Calculated properties

Formula; Symmetry; Theory; Result; observed
Br4NbORb; C2, no. 5; r2SCAN+rVV10 shifted to the HSE06 gap; "long-wavelength limit of the optical refractive index n∞ 2.09; high-frequency dielectric constant 4.36; refractive index at 589 nm 2.24; zero-frequency electronic birefringence Δn(0) 0.234; optical anisotropy Δn (589 nm) 0.383; constringence 6.9"; -
CsF5U; Imma, no. 74; r2SCAN+U shifted to the HSE06 gap; "long-wavelength limit of the optical refractive index n∞ 1.45; high-frequency dielectric constant 2.10; refractive index at 589 nm 1.46; zero-frequency electronic birefringence Δn(0) 0.029; optical anisotropy Δn (589 nm) 0.029; constringence 66"; -
Cl6CoPt; C2/c, no. 15; r2SCAN+U+rVV10 shifted to the HSE06 gap; "long-wavelength limit of the optical refractive index n∞ 2.14; high-frequency dielectric constant 4.57; refractive index at 589 nm 2.25; zero-frequency electronic birefringence Δn(0) 0.057; optical anisotropy Δn (589 nm) 0.068; constringence 12"; -
potassium aluminum hydroxycarbonate; Cmcm, no. 63; r2SCAN shifted to the HSE06 gap; "long-wavelength limit of the optical refractive index n∞ 1.55; high-frequency dielectric constant 2.41; refractive index at 589 nm 1.56; zero-frequency electronic birefringence Δn(0) 0.115; optical anisotropy Δn (589 nm) 0.121; constringence 75"; refractive index 1.502 (at 589 nm, least principal value)
MgO3Pt; R3c, no. 161; r2SCAN shifted to the HSE06 gap; "long-wavelength limit of the optical refractive index n∞ 2.61; high-frequency dielectric constant 6.80; refractive index at 589 nm 2.82; zero-frequency electronic birefringence Δn(0) 0.073; optical anisotropy Δn (589 nm) 0.098; constringence 8.7"; -
BiO8Sr2Tl3; R3m, no. 160; r2SCAN shifted to the HSE06 gap; "long-wavelength limit of the optical refractive index n∞ 2.21; high-frequency dielectric constant 4.86; refractive index at 589 nm 2.39; zero-frequency electronic birefringence Δn(0) 0.046; optical anisotropy Δn (589 nm) 0.033; lowest photon energy with direct absorption coefficient α_dir ≥ 1 μm⁻¹ 2.45 eV"; -
BaGeS3; P21/c, no. 14; r2SCAN+rVV10 shifted to the HSE06 gap; "long-wavelength limit of the optical refractive index n∞ 2.25; high-frequency dielectric constant 5.08; refractive index at 589 nm 2.35; zero-frequency electronic birefringence Δn(0) 0.136; optical anisotropy Δn (589 nm) 0.169; constringence 17"; -
CeCsLiO3; Cmcm, no. 63; r2SCAN shifted to the HSE06 gap; "long-wavelength limit of the optical refractive index n∞ 1.90; high-frequency dielectric constant 3.61; refractive index at 589 nm 1.95; zero-frequency electronic birefringence Δn(0) 0.180; optical anisotropy Δn (589 nm) 0.204; constringence 26"; -
TiP2Se6; Fdd2; r2SCAN+rVV10 shifted to the HSE06 gap; "long-wavelength limit of the optical refractive index n∞ 2.74; high-frequency dielectric constant 7.53; refractive index at 589 nm 3.46; zero-frequency electronic birefringence Δn(0) 0.356; optical anisotropy Δn (589 nm) 0.637; lowest photon energy with direct absorption coefficient α_dir ≥ 1 μm⁻¹ 1.95 eV"; -
B2Bi2O7Sr; P63/m, no. 176; r2SCAN shifted to the HSE06 gap+SOC; "long-wavelength limit of the optical refractive index n∞ 2.17; high-frequency dielectric constant 4.70; refractive index at 589 nm 2.27; zero-frequency electronic birefringence Δn(0) 0.083; optical anisotropy Δn (589 nm) 0.105; constringence 14"; -
Cs2TiSe3; C2/m; r2SCAN+rVV10 shifted to the HSE06 gap; "long-wavelength limit of the optical refractive index n∞ 2.11; high-frequency dielectric constant 4.45; refractive index at 589 nm 2.31; zero-frequency electronic birefringence Δn(0) 0.210; optical anisotropy Δn (589 nm) 0.271; lowest photon energy with direct absorption coefficient α_dir ≥ 1 μm⁻¹ 2.49 eV"; -
AmNpO5; C2/c, no. 15; r2SCAN shifted to the HSE06 gap; "long-wavelength limit of the optical refractive index n∞ 2.37; high-frequency dielectric constant 5.64; refractive index at 589 nm 2.65; zero-frequency electronic birefringence Δn(0) 0.260; optical anisotropy Δn (589 nm) 0.249; lowest photon energy with direct absorption coefficient α_dir ≥ 1 μm⁻¹ 2.09 eV"; -